Calculations on Cs₃NiF₇ (No. 127) with r²SCAN+U yield a phonon entropy Sph(50 K) of 69 J/(mol K), a phonon entropy Sph(100 K) of 156 J/(mol K), a phonon entropy Sph(200 K) of 282 J/(mol K), a phonon entropy Sph(298 K) of 372 J/(mol K), a phonon entropy Sph(600 K) of 548 J/(mol K) and a phonon entropy Sph(1000 K) of 684 J/(mol K).

With r²SCAN, we obtain for erbium trihydride (ErH3) (No. 225) an E_hull of 91 meV per atom, a DOS at EF of 0.06 per eV per atom, a γ_bare of 0.60 mJ/(mol K²) and a mass density of 8.69 g/cm3. Measurements on ErH3 (hexagonal, P-3c1) find a density of 7.63 g/cm³.

With r²SCAN, we obtain for RbHB₂P₂O₉ (No. 14) a heat capacity at constant volume (50 K) of 40 J/(mol K), a heat capacity at constant volume (100 K) of 80 J/(mol K), a heat capacity at constant volume (200 K) of 148 J/(mol K), a heat capacity at constant volume (298 K) of 202 J/(mol K), a heat capacity at constant volume (600 K) of 297 J/(mol K) and a heat capacity at constant volume (1000 K) of 340 J/(mol K).

With PBEsol+DMFT, we obtain for ZrNi₂P₂ (No. 139) an electronic specific heat coefficient Cel/T of 4.180 mJ/(mol K²).

With r²SCAN, we obtain for ZrCuGa (No. 194) an E_hull of 115 meV per atom, an E_coh of 4.54 eV atom⁻¹, a DOS at EF of 0.21 per eV per atom, a γ_bare of 1.50 mJ/(mol K²) and a mass density of 7.67 g/cm3.

Calculations on SnOF2 (C2/c) (element: Sn) with r²SCAN, harmonic, at constant volume yield a harmonic heat capacity CV at 298 K (r2SCAN) of 80.4 J/(mol K).

Calculations on Sr₈AuN₄ (No. 166) with r²SCAN+rVV10 yield an E_hull of 0.0 meV per atom, an E_coh of 3.70 eV atom⁻¹, a DOS at EF of 0.22 per eV per atom, a γ_bare of 6.8 mJ/(mol K²), a mass density of 4.34 g/cm3 and a formation energy per atom including spin-orbit coupling of -0.733 eV atom⁻¹.

With r²SCAN, we obtain for Ca₂Pd₂Cu (No. 15) an E_hull of 13 meV per atom, an E_coh of 3.81 eV atom⁻¹, a DOS at EF of 0.30 per eV per atom, a γ_bare of 3.55 mJ/(mol K²) and a mass density of 5.78 g/cm3.

With PBEsol+DMFT, we obtain for HfRuRhIn (F-43m) an electronic specific heat coefficient Cel/T of 1.120 mJ/(mol K²).

With PBEsol+DMFT, we obtain for LuCuO₃ (No. 221) (using the LaCuO₃ cell parameters) an electronic specific heat coefficient Cel/T of 3.440 mJ/(mol K²).

With r²SCAN, we obtain for potassium tetrahydridozincate (K2ZnH4) (No. 62) a phonon entropy Sph(50 K) of 20.3 J/(mol K), a phonon entropy Sph(100 K) of 56.7 J/(mol K), a phonon entropy Sph(200 K) of 112.0 J/(mol K), a phonon entropy Sph(298 K) of 152.6 J/(mol K), a phonon entropy Sph(600 K) of 242.2 J/(mol K) and a phonon entropy Sph(1000 K) of 319.9 J/(mol K).

Calculations on Ni2WCu (P4/mmm) with r²SCAN yield a frequency of the lowest Γ-point optical mode (negative values denote imaginary frequencies) of 133.0 cm⁻¹, an αV/3 (300 K) of 9.314 ppm/K, a heat-capacity-weighted average of the mode Grüneisen parameters at 300 K of 1.899, a Cp(300 K) of 96.36 J/(mol K) and an entropy at 298.15 K of 124.64 J/(mol K).

With r²SCAN, we obtain for Fe₈Co (No. 139) a heat capacity at constant volume (50 K) of 26.1 J/(mol K), a heat capacity at constant volume (100 K) of 104.4 J/(mol K), a heat capacity at constant volume (200 K) of 180.9 J/(mol K), a heat capacity at constant volume (298 K) of 203.4 J/(mol K), a heat capacity at constant volume (600 K) of 218.7 J/(mol K) and a heat capacity at constant volume (1000 K) of 222.3 J/(mol K).

Calculations on RhIn₃ (No. 62) with r²SCAN yield an E_hull of 25 meV per atom, an E_coh of 3.53 eV atom⁻¹, a DOS at EF of 0.39 per eV per atom, a γ_bare of 3.72 mJ/(mol K²) and a mass density of 8.98 g/cm3.

With PBEsol+DMFT, we obtain for ZrTiB₄ (No. 191) (SL with (m, n) = (1, 1)) an electronic specific heat coefficient Cel/T of 1.710 mJ/(mol K²).

Calculations on the (001) surface of NiSeS (No. 198) (5.7 Å thin film) with PBEsol+DMFT yield an electronic specific heat coefficient Cel/T of 33.66 mJ/(mol K²).